Calculated properties

formula  symmetry  theory  result
schiavinatoite (BNbO₄)  -  MACE-MPA-0+D3(BJ) (machine-learned potential)  conventional cell volume 216.8 Å³; number of atoms in the cell 24
sudovikovite (PtSe₂)  -  SCAN+rVV10  volume of the unit cell 64.13 Å³; number of formula units Z 1
Al₅IrCo₄  C2/m  PBEsol  volume of the conventional unit cell 235.1 Å³; number of atoms in the cell 20
Lu2SbAs  R-3m  HSE06  unit cell volume (hexagonal axes) 307.3 Å³; number of formula units Z 3; volume per atom 25.61 Å³
V₈TaZr₃  R3m  r2SCAN  conventional cell volume (hexagonal axes, 36 atoms) 591.1 Å³
In₁₆Ag₁₆PSe₁₅S₁₅At  P1  HSEsol  unit cell volume 1644 Å³; number of atoms in the cell 64
Sn₄MnTi  P6₂22  r2SCAN  unit-cell volume (18 atoms) 392.8 Å³
IBr₃  P1̄  r²SCAN+D3(BJ)  cell volume 279.2 Å³; number of atoms in the cell 8
NiAgS₂  P6₃/mmc  PBEsol  unit cell volume 135.3 Å³; number of atoms in the cell 8; volume per atom 16.91 Å³
BaAl2PbO6  R-3  r2SCAN  volume of the unit cell (hexagonal axes, Z = 3) 446.2 Å³
MnSn2  I4/mcm  PBEsol  unit cell volume (Z = 4) 224.5 Å³; volume per atom 18.71 Å³
2H-NbTe₂  -  r²SCAN+rVV10  unit cell volume (Z = 2) 164.7 Å³
SnSi₅  C2/m  PET-OMat-S (machine-learned potential)  unit-cell volume 542.7 Å³; number of formula units Z 4; volume per atom 22.61 Å³
Bi₂Te₃  R3̄m  revPBE+D3(BJ)  conventional cell volume (hexagonal axes) 489.8 Å³; number of atoms in the cell 15
ZrSiO₄  I4₁md  MACE-MPA-0+D3(BJ) (machine-learned potential)  volume of the conventional unit cell 252.0 Å³; number of formula units Z 4
NbTa₄Se₁₀  Cm  r²SCAN+D3(BJ)  conventional cell volume (30 atoms) 662.6 Å³